compound; space group; system; method; remark; M_tot per cell [μ_B]; largest local spin magnetic moment μ_spin [μ_B]
ordered In0.25Al0.75P0.5Sb0.5; P3m1, no. 156; neutral vacancy on the Al sublattice (next to 4 Sb), calculated in a cell of 32 atoms; SCAN; doubtful: the moment doesn't fit the electron count, so bands are partly filled on this k-mesh; 0.708; 0.039
AgTeO3; P21/m, no. 11; Bi-on-Te substitution (6-fold site), 1 out of 8; PBEsol; -; 1; 0.255